r2SCAN predicts that K4PtH6 in R-3m has a net moment per formula unit of 0.00 μB.